Crystal & Symmetry & Method & Result \\
\hline
Mn$_2$Lu$_2$B$_7$C & Pmc2$_1$ & DFT-r2SCAN & unit-cell volume 218.9 Å³; number of formula units Z 2 \\
Pd$_9$Sc$_2$Y & P4/mmm & DFT-r2SCAN & unit cell volume 194.2 Å³; number of atoms in the cell 12; volume per atom 16.18 Å³ \\
Al$_9$Y$_2$Sr & R$\bar{3}$m & DFT-r2SCAN & unit-cell volume (hexagonal axes) 728.1 Å³; number of formula units Z 3; volume per atom 20.22 Å³ \\
ordered In$_{0.75}$Ga$_{0.25}$P$_{0.75}$As$_{0.125}$Sb$_{0.125}$ & Cm & DFT-PBE & cell volume 846.4 Å³; number of atoms in the cell 32; volume per atom 26.45 Å³ \\